- tungsten diselenide monolayer supported on Nb₂CS₂: r²SCAN+rVV10 work of separation without relaxation 0.380 J/m2, interlayer spacing at the contact 3.15 Å, work function Φ of the contact 5.79 eV, change in E_vac after adding the 2D layer -0.457 eV
- (SOF₃)(AsF₆) in Pnma: HSE calculated energy band gap 7.33 eV
- BeAu2O4 in Fddd: HSE calculated minimum direct band gap 2.26 eV, calculated band-gap energy (incl. SOC) 2.20 eV
- cubic lanthanum oxide in Ia-3, interstitial H (Hᵢ): r²SCAN with HSE06 band edges (remark: further charges may be stable) ε(+/−) − E_v 2.96 eV, E_c − ε(+/−) 1.96 eV
- amorphous Hf₃₃.₃₃O₆₆.₆₇ (at.%), substitutional Mg on the Hf site (Mg_{Hf}): HSE (remark: this method missed its lab check; a learned potential made the glass) standard deviation over sites of the vertical charge transition level above the VBM, charge -1 to -2 0.27 eV
- Ti₂V₂Ga intermetallic in C2/m: r²SCAN Ti-3d N(E_F) per eV per Ti atom 0.73, V-3d N(E_F) per eV per V atom 0.59, Ga-4s N(E_F) per eV per Ga atom 0.022, Ga-4p N(E_F) per eV per Ga atom 0.15
- Hg₂As₃Br in C2/c, p-type conduction: HSE06 with spin–orbit coupling thermoelectric power (TEP) at room temperature with doping of 1e+18 per cubic centimetre 523 μV/K, thermoelectric power (TEP) at room temperature with doping of 1e+19 per cubic centimetre 326 μV/K, thermoelectric power (TEP) at room temperature with doping of 1e+20 per cubic centimetre 147 μV/K, thermoelectric power (TEP) at room temperature with doping of 1e+21 per cubic centimetre 73 μV/K
- NbV₂Ga intermetallic in P4/mmm: r²SCAN Drude plasma energy ħΩ_p 2.96 eV, rms electron group velocity at E_F 3.17 ×10⁵ m/s, ρ_0 × λ 18.7 ×10⁻¹⁶ Ω m², smallest intraband plasma frequency 2.01 eV, maximum plasma frequency 3.34 eV, ρ × λ (best axis) 14.7 ×10⁻¹⁶ Ω m²
- Cu₂ZnSiTe₂S₂ in C2: r²SCAN elastic stiffness C11 112 GPa, elastic stiffness C12 56.2 GPa, elastic stiffness C13 43.0 GPa, elastic stiffness C22 95.7 GPa, elastic stiffness C23 55.5 GPa, elastic stiffness C33 107 GPa
- K₄AuICl₂ in P2/m: r²SCAN+rVV10 average volume per atom 34.6 Å³ per atom
- luzonite Cu₃AsS₄: r²SCAN one-dimensional rms displacement of Cu atoms at 298 K 0.119 Å, one-dimensional rms displacement of As atoms at 298 K 0.083 Å, one-dimensional rms displacement of S atoms at 298 K 0.094 Å
- Sr₂FeSnO₆ (strontium iron tin oxide) in P4/mmm: r²SCAN+U reflectance (λ = 450 nm) 21 %, reflectance (λ = 550 nm) 15 %, reflectance (λ = 633 nm) 18 %, reflectance (λ = 650 nm) 17 %
- Mn₂Fe₅Al intermetallic in I4/mmm: r²SCAN interband imaginary permittivity ε″ at 3 eV 17, interband imaginary permittivity ε″ at 5 eV 6.8
- KPd2Se3 in R-3m: r²SCAN+rVV10 E_above_hull 0.0 meV atom⁻¹, cohesive energy E_c 3.66 eV per atom, density 5.50 g/cm³
- silicon disulfide (110) (Ibam)/cuprous chromite (11-20) (R-3m) heterojunction: r²SCAN+rVV10 with HSE06 band edges valence-band edge of SiS₂ above that of CuCrO₂ -1.91 eV, conduction-band edge of SiS₂ above that of CuCrO₂ -1.29 eV
- La₄Ag₃ intermetallic in I4/mmm: r²SCAN unscreened free-electron (Drude) plasma energy 3.33 eV, minimum unscreened plasma energy over polarizations 2.67 eV, lowest bulk plasmon energy 10.36 eV, plasmonic quality factor −ε_1/ε_2 at 633 nm 0.34, solar absorptivity of the opaque material 40 %, T_lum (film thickness 10 nm) 28 %
- Bi2MnTe4 in R-3m: r²SCAN+rVV10 average vibrational frequency of the bismuth atoms 70 1/cm, average vibrational frequency of the manganese atoms 118 1/cm, average vibrational frequency of the tellurium atoms 91 1/cm
- Pa₂Os₂In intermetallic in P4/mbm: r²SCAN Pa-6d N(E_F) per eV per Pa atom 0.51, Pa-5f N(E_F) per eV per Pa atom 0.86, Os-5d N(E_F) per eV per Os atom 0.35, In-5s N(E_F) per eV per In atom 0.056, In-5p N(E_F) per eV per In atom 0.38
- ruthenium dioxide (100) (P4₂/mnm) grown on lanthanum aluminate (110) (Pm-3m): r²SCAN+rVV10 (remark: this method failed a lab check: work of separation) W_sep 2.48 J/m2
- Mg4Te3Se in P-4m2, at 300 K: r²SCAN+rVV10 phonon thermal conductivity along the a axis 11 W/(m·K), lattice contribution to the b-axis thermal conductivity 11 W/(m·K), c-axis phonon thermal conductivity k_ph 8.7 W/(m·K)
- ZnHfN₂ (zinc hafnium nitride) in I-42d, conduction electrons: HSE06 with spin–orbit coupling thermoelectric power (TEP) at room temperature with doping of 1e+18 per cubic centimetre -432 μV/K, thermoelectric power (TEP) at room temperature with doping of 1e+19 per cubic centimetre -238 μV/K, thermoelectric power (TEP) at room temperature with doping of 1e+20 per cubic centimetre -81 μV/K
- C₁₉H₁₆ClNO in P-1: r²SCAN+rVV10 shifted to the HSE06 gap calculated absorption edge offset above E_g 0.12 eV, photon energy at which the direct absorption coefficient reaches 10 μm⁻¹ 2.86 eV, absorption coefficient at 589 nm from direct transitions 0.00 per μm, theoretical maximum power conversion efficiency of a 0.5 μm thick solar cell from direct absorption 6.3 %
- La₃SnO₂ (lanthanum tin oxide) in I4/mmm: r²SCAN (remark: elastically unstable) density 6.61 g/cm³
- Cs2AgF6 in I4/mmm: HSE calculated minimum direct band gap 2.00 eV
- MgRuGe₂O₆ in C2/m: MVS N(E) within ~0.2 eV of E_F 0.106 states/eV per atom
- cubic strontium hafnate in Pm-3m, (2 1 0) face, HfO₂ termination above SrO, from the bulk band edges: r²SCAN surface ionization energy 5.53 eV
- LiBa2UTe5 in Cmc21: r²SCAN+rVV10 ΔH_f -1.42 eV per atom
- zinc-blende MgSe in F-43m: PBEsol, with HSE06's band energies acoustic scattering fraction of the p-type resistivity ρ_ac/ρ (nearest 5%) 25 %, hole momentum relaxation time 13 fs, μ_p along the axis of maximum hole mobility, from full matrix elements 17 cm² V⁻¹ s⁻¹, abs(S) at n_h = 10¹⁸ cm⁻³ (same model) 540 μV/K, HSE06 valence-band density-of-states mass 2.11 m_e, product of the hole mobility and the 3/2 power of the relative DOS effective mass 52 cm² V⁻¹ s⁻¹
- VMo4Ge3 in I4/mcm, (110) surface: r²SCAN (remark: on (110), with the saddle 0.29 eV below the gas) r2SCAN activation energy for NH₃ dissociation from the gas phase 0.00 eV
- Ca₆Sb₂AsP in P2₁/c, substitutional Fe on the Ca site (Fe_{Ca}), Wyckoff position 4e at (0.37, 0.05, 0.25): r²SCAN+rVV10 with HSE06 band edges number of unpaired electrons in the +2 charge state 4, number of unpaired electrons in the +1 charge state 5, number of unpaired electrons in the 0 charge state 4, number of unpaired electrons in the -1 charge state 3
- BaLuO₆Br in P312, under an applied pressure of 6 GPa: HSE calculated energy band gap 3.03 eV
- CsNpSnSe₃ (cesium neptunium tin selenide) in P2₁/m: r²SCAN+rVV10 average volume per atom 35.6 Å³ per atom